Simulation summary

Bi₄InBa₂ in I4/mmm, tetragonal by r²SCAN+rVV10 (remark: metallic, and in good metals electrons carry most of the heat) → Pugh's ratio B/G 1.70, P-wave velocity VP 2.91 km/s, shear sound velocity 1.67 km/s, Debye velocity 1.85 km/s, Debye temperature 167 K, κph,min 0.32 W/m·K
NaLiSi2O5·2H2O in C2/c by r²SCAN → elastic modulus c44 42.5 GPa, elastic modulus c55 40.1 GPa, elastic modulus c66 47.1 GPa, elastic modulus c15 3.6 GPa, elastic modulus c25 -10.3 GPa, elastic modulus c35 -7.4 GPa
TiAl3-type Pd3In in I4/mmm, (112) surface, ending in Pd3In over Pd3In by r²SCAN → surface energy γ 1.30 J/m^2
ordered PbSnTe₀.₅S₀.₅Se in Cm, monoclinic, 1 + 1 superlattice by optB88-vdW → calculated band gap 0.61 eV
ZrTi3Sb4 in R3, (11-20) surface, ending in Sb over ZrSb by r²SCAN → vacuum work function 4.45 eV
HfAl₂Sr₂GeB₂O₁₂ in P3̄, trigonal, temperature: 300 by Boltzmann equation in PET-MAD, on a structure that the potential relaxed and DFT didn't → mean phonon thermal conductivity κph at 300 K from the Peierls-Boltzmann equation with a learned interatomic potential 3.02 W/m·K, phonon thermal conductivity in the direction of highest conductivity at 300 K from Boltzmann transport calculations with an ML potential 3.84 W/m·K, smallest eigenvalue of κ_lat (ML potential, phonon BTE, T = 300 K) 1.37 W/m·K, ratio of maximum to minimum directional lattice thermal conductivity at 300 K from the Boltzmann transport equation with a machine learning interatomic potential 2.79, MLIP-BTE average κ_lat at 300 K with no isotope scattering 3.05 W/m·K, mode-averaged relative phonon linewidth ⟨Γ/ω⟩ (MLFF + BTE, 300 K) 2.52 %
ZnCaBaO₃ in Cmcm, orthorhombic by r²SCAN → VB1–VB2 splitting 0.00 eV
ScWB4 in Immm by r²SCAN → partial DOS of Sc 3d states at EF per eV and Sc atom 0.23, partial DOS of W 5d states at EF per eV and W atom 0.95, partial DOS of B 2p states at EF per eV and B atom 0.10
AlRuMg in I4mm, tetragonal by r²SCAN → minimum ruthenium–aluminum bond distance d_min 2.50 Å, minimum magnesium–aluminum bond distance d_min 2.72 Å
chalcopyrite MgGeP₂ by ensemble Monte Carlo (on r²SCAN's valleys corrected by HSE06) → electron drift velocity reduction from E_peak to 2E_peak 15 %, maximum electron drift velocity 0.86 10⁷ cm/s, electric field to reach 90% of the maximum electron drift velocity 65 kV/cm, electron drift mobility in the field direction from Monte Carlo simulation 240 cm²/(V s), average carrier energy for electrons under a 100 kV/cm applied field 0.126 eV, transient electron drift velocity averaged over the initial 50 nm at 100 kV/cm 0.90 10⁷ cm/s
AlAg₃Mg₄ in P4/mmm, tetragonal by r²SCAN → main component Vzz of the EFG tensor at Al -0.47 ×10²¹ V/m², EFG asymmetry parameter η at the Al site 0.00, Al NQCC (absolute value) 1.66 MHz, max. NQR freq. (Al) 0.498 MHz
KHfS2F in P21/m, interstitial S, in the growth that favours it most by r²SCAN with HSE06 band edges → formation energy (charge -2, Fermi level at VBM) 6.32 eV
GaSr₃N₃ in R3m, rhombohedral by r²SCAN → main component Vzz of the EFG tensor at Sr -12.0 ×10²¹ V/m², EFG asymmetry parameter η at the Sr site 0.82, Sr NQCC (absolute value) 88.6 MHz, max. NQR freq. (Sr) 13.9 MHz, main component Vzz of the EFG tensor at Ga 20.7 ×10²¹ V/m², EFG asymmetry parameter η at the Ga site 0.00
InMg₃Ni₂Rh₂ in Fmmm, orthorhombic, +3% biaxial strain in the (100) plane, other dimensions held by r²SCAN → frequency of the lowest Γ-point optical mode (negative values denote imaginary frequencies) 67.13 cm-1
YPt5Ga2 in Immm by r²SCAN → elastic modulus c11 211 GPa, elastic modulus c12 153 GPa, elastic modulus c13 129 GPa, elastic modulus c22 316 GPa, elastic modulus c23 165 GPa, elastic modulus c33 226 GPa
palladium(111) on iridium oxide (101) by r²SCAN+rVV10 → interfacial work of separation 2.33 J/m^2, Wad (capped at 2γ_metal) 2.33 J/m^2, contact angle θ 76 °, interfacial distance 1.72 Å